Calculated properties

formula	theory	hole mass in the heaviest direction [m_e]	hole density of states mass [m_e]	effective density of valence states at 300 K [per cm³]	experiment
stannite-type copper cadmium tin selenide	HSE06 with spin–orbit coupling	0.72	0.84	1.9e+19	-
black elemental phosphorus	HSE06 with spin–orbit coupling	0.92	0.32	4.6e+18	hole mass = 0.427 m_e (black phosphorus, single crystal, cyclotron mass, field perpendicular to ab plane, 1.3-3.2 meV, cyclotron resonance)